| formula | symmetry | theory | remark | result |
|---|---|---|---|---|
| Ag<sub>5</sub>PdSn<sub>2</sub> | I4/mmm | r²SCAN | - | α<sub>V</sub>/3 (300 K) 22.80 ppm/°C; heat-capacity-weighted average of the mode Grüneisen parameters at 300 K 3.074; isobaric heat capacity at 300 K 210.08 J/(mol K); standard entropy at 298.15 K 372.72 J/(mol K) |
| SrAg<sub>2</sub>Zn<sub>5</sub> | Immm | r²SCAN | - | ΔE<sub>hull</sub> 113 meV per atom; cohesive energy E<sub>c</sub> 1.97 eV/atom; Fermi-level density of states 0.42 per eV per atom; Sommerfeld constant without mass enhancement 7.84 mJ/(mol K²); D<sub>calc</sub> 6.81 g/cm3 |
| BaNiSn | P2<sub>1</sub>/c | r²SCAN | - | ΔE<sub>hull</sub> 65 meV per atom; cohesive energy E<sub>c</sub> 3.82 eV/atom; Fermi-level density of states 0.32 per eV per atom; Sommerfeld constant without mass enhancement 2.28 mJ/(mol K²); D<sub>calc</sub> 6.32 g/cm3; energy of formation including the spin-orbit interaction -0.501 eV/atom |
| La<sub>3</sub>Ir<sub>2</sub>Ga<sub>4</sub> | C2/m | r²SCAN | - | ΔE<sub>hull</sub> 75 meV per atom; cohesive energy E<sub>c</sub> 4.92 eV/atom; Fermi-level density of states 0.68 per eV per atom; Sommerfeld constant without mass enhancement 14.49 mJ/(mol K²); D<sub>calc</sub> 8.88 g/cm3; energy of formation including the spin-orbit interaction -0.762 eV/atom |
| Y<sub>4</sub>GaTeSe<sub>2</sub> | P2/m | r²SCAN+rVV10 | - | ΔE<sub>hull</sub> 43 meV per atom; cohesive energy E<sub>c</sub> 5.17 eV/atom; Fermi-level density of states 0.42 per eV per atom; Sommerfeld constant without mass enhancement 7.92 mJ/(mol K²); D<sub>calc</sub> 5.75 g/cm3; energy of formation including the spin-orbit interaction -1.624 eV/atom |
| CsMnP | P4/nmm | r²SCAN+rVV10 | - | heat capacity at 50 K and constant volume 27.0 J/(mol K); heat capacity at 100 K and constant volume 48.9 J/(mol K); heat capacity at 200 K and constant volume 65.7 J/(mol K); heat capacity at 298 K and constant volume 70.5 J/(mol K); heat capacity at 600 K and constant volume 73.8 J/(mol K); heat capacity at 1000 K and constant volume 74.4 J/(mol K) |
| Zr4TiNb3Ge4 | I-42m | PBEsol+DMFT | - | Sommerfeld parameter γ 22.34 mJ/(mol K²) |
| lacunar spinel GeV<sub>4</sub>S<sub>8</sub> | - | r²SCAN | - | isobaric heat capacity at 300 K 290 J/(mol K); mass-specific heat capacity at 300 K 0.544 J g⁻¹ K⁻¹; electronic part of the specific heat 1 J/(mol K) |
| TiCr<sub>5</sub>Ga<sub>2</sub> | P-4m2 | r²SCAN | - | phonon entropy at 50 K 12.0 J/(mol K); phonon entropy at 100 K 61.6 J/(mol K); phonon entropy at 200 K 161.6 J/(mol K); phonon entropy at 298 K 232.8 J/(mol K); phonon entropy at 600 K 367.2 J/(mol K); phonon entropy at 1000 K 468.0 J/(mol K) |
| AlLuSiON glass (25 at.% Al, 14.7 at.% Lu, 4.9 at.% Si, 27.7 at.% O and 27.7 at.% N) | - | r²SCAN+rVV10 | a learned potential made the glass | phonon entropy at 300 K 1.97 k_B per atom; zero-point energy 83.0 meV per atom |
| LT-Li<sub>6</sub>PS<sub>5</sub>I | - | r²SCAN | - | heat capacity at 50 K and constant volume 65 J/(mol K); heat capacity at 100 K and constant volume 142 J/(mol K); heat capacity at 200 K and constant volume 235 J/(mol K); heat capacity at 298 K and constant volume 276 J/(mol K); heat capacity at 600 K and constant volume 311 J/(mol K); heat capacity at 1000 K and constant volume 320 J/(mol K) |
| MnV<sub>2</sub>Te<sub>4</sub> | C2/m | r²SCAN | - | ΔE<sub>hull</sub> 11 meV per atom; cohesive energy E<sub>c</sub> 3.67 eV/atom; Fermi-level density of states 0.27 per eV per atom; Sommerfeld constant without mass enhancement 4.41 mJ/(mol K²); D<sub>calc</sub> 6.27 g/cm3; energy of formation including the spin-orbit interaction -0.569 eV/atom |